First-principles data

B3InO9Sr3 [#148], negative charge carriers (e⁻) | r²SCAN + spin-orbit coupling | thermopower at 600 K for a doping level of 1e+18 cm⁻³ -519 μV/K | thermopower at 600 K for a doping level of 1e+19 cm⁻³ -322 μV/K | thermopower at 600 K for a doping level of 1e+20 cm⁻³ -143 μV/K | thermopower at 600 K for a doping level of 1e+21 cm⁻³ -31 μV/K
C14H8O3 [#18] | r²SCAN+rVV10 | shortest C–H bond length 1.08 Å | shortest C–O bond length 1.20 Å | shortest C–C bond length 1.38 Å
Ru(10-10) (P6_3/mmc) with a Ga(111) (Cmce) overlayer, coincidence cell 3 | r²SCAN+rVV10 | W_sep 4.19 J m-2 | shortest film–substrate distance 2.46 Å | Φ(film) − Φ(substrate) -0.569 eV
Fe2MnPt [#139], (100) slab, 5.4 Å film | HSE06 (remark: not the ground state) | WF 4.22 eV
BrLa3O4 [#123], on the lattice of Ac3O4Br | HISS | calculated smallest direct gap 4.827 eV
I4SnV [#12] | r²SCAN+U+rVV10 | absolute local spin moment on V including SOC 2.72 μ_B | total spin moment M_spin with spin–orbit coupling (SOC) 3.00 μB per formula unit
AgBiSeTe [#216] | r²SCAN+rVV10 | volume 26.7 Å^3/atom
GeInNaS3 [#11] | HSE06 | calculated electronic band gap of a single layer 2.81 eV
ordered BaAgI0.5Br2.5 [#8] | PET-OMat-S (machine-learned potential) | Voigt–Reuss–Hill shear modulus 7.18 GPa | Hill Young's modulus EH 19.22 GPa | highest Gamma-point phonon wavenumber of the calculated cell 140.3 cm-1 | energy of mixing ΔE_mix (reference states: BaAgI3 and BaAgBr3, both in space group C2/m) 5.622 meV/atom | Poisson's ratio from the Hill-averaged bulk and shear moduli 0.339 | polycrystalline longitudinal sound velocity 2.529 km s⁻¹
Mg2O3Zn [#164], O_i | r²SCAN with HSE06 band edges | charge-state transition level (0/-2) referenced to the VBM 4.05 eV | charge-state transition level (0/-2) under the CBM 0.92 eV
Na3Se4Ta [#121], at 1.5 GPa | sX-LDA | calculated smallest direct gap 2.941 eV
As2Ba3Bi2Pd4 [#164] | r²SCAN+rVV10 | Fermi-level density of states g(EF) in the presence of SOC 0.51 per eV per atom
Al2Ni2Sc [#129] | r2SCAN | E_form -0.52 eV/atom
La2Au3Ge [Pmm2] | r2SCAN | orbital-resolved DOS at EF for La 5d (eV⁻¹ per La atom) 0.74 | orbital-resolved DOS at EF for La 4f (eV⁻¹ per La atom) 0.10 | orbital-resolved DOS at EF for Au 5d (eV⁻¹ per Au atom) 0.058 | orbital-resolved DOS at EF for Ge 4s (eV⁻¹ per Ge atom) 0.028 | orbital-resolved DOS at EF for Ge 4p (eV⁻¹ per Ge atom) 0.53
CrMn3Se6 [#148] | r²SCAN + spin-orbit coupling | magnetization due to electron spin 0.83 T
LaPdPtSr [#38] | r2SCAN | second-order elastic constant C11 89.5 GPa | second-order elastic constant C12 57.1 GPa | second-order elastic constant C13 43.8 GPa | second-order elastic constant C22 96.8 GPa | second-order elastic constant C23 34.9 GPa | second-order elastic constant C33 70.7 GPa
Ba2HfS4 [#139] | r²SCAN and r²SCAN+rVV10 | largest ωLO among the polar modes 427 cm-1
AuBaFTe [#129] | r²SCAN+rVV10 | shortest Ba–F bond length 2.67 Å | shortest Au–Te bond length 2.85 Å
La4RhLi3 [Pmm2], on the lattice of La4RhCu3 | vdW-DF-cx | mean density of states in a window of roughly ±0.2 eV centred on EF 0.985 states/eV per atom
Cu2FeSe4Sn [#121], (110) slab, top layer FeSnSe2, then Se, from the bulk band edges | r2SCAN | CBM depth below vacuum 5.08 eV
ordered Cs0.5Li0.5ClF4 [#12] | r2SCAN | E(VB) − E(VB−1) 0.23 eV
TaRuPtPd [Pmmm] | PET-MAD-S 1.6 (machine-learned potential) | incompressibility 227 GPa
CaO6S2 [#146] | HSE06+D3(BJ) | E_form -1.85 eV/atom
Sr(0001) (P6_3/mmc)/MgO(100) (Fm-3m) interface | r²SCAN+rVV10 with HSE06 band edges (remark: this method failed a lab check: a barrier's change between two metals on one substrate) | Schottky barrier Φp 4.69 eV
Fe2Ni5Pd2 [#12], +3% biaxial strain in the (010) plane, other dimensions held | PBEsol+DMFT | largest persistent d-electron local moment in the paramagnet 2.727 μ_B | max. instantaneous d moment 2.890 μ_B
Y2Pt8B [Amm2] | r2SCAN | hyperbolic bandwidth 0.00 eV | average interband ε₂ between 800 and 2500 nm 47
WC-type NV [#187], (21-30) slab | r2SCAN | γ_surf 3.62 J m-2
Sc3Te [P4/mmm] | r2SCAN | average Bader volume of Sc 17.3 Å3 | average Bader volume of Te 35.4 Å3
C5H7CdCl2NO2 [#19] | r²SCAN+rVV10 shifted to the HSE06 gap | photon energy hν at the 1 per micron onset of direct absorption 4.64 eV | calculated excess of the optical onset over the energy gap 0.05 eV | photon energy hν at the 10 per micron onset of direct absorption 4.73 eV | direct absorption coefficient at 589 nm 0.00 per μm | photovoltaic efficiency limit of a 0.5 μm film from direct optical transitions 0.0 %
TiN(100) (Fm-3m) with a HfW2(110) (Fd-3m) overlayer | r²SCAN+rVV10 | W_sep 3.14 J m-2 | shortest film–substrate distance 2.09 Å | Φ(film) − Φ(substrate) 1.40 eV
Mo3Se6Te2Ti [#44], As_Se (next to 3 Mo), 1 in 12 | r²SCAN+D3(BJ) | mean density of states in a window of roughly ±0.4 eV centred on EF 0.540 states/eV per atom
BaO6SbV [#163] | r2SCAN | energy above hull (E_hull) 90 meV/atom | atomization energy per atom 5.29 eV/atom | crystal density 5.04 g/cm^3 | spin-orbit-corrected formation energy per atom -2.365 eV/atom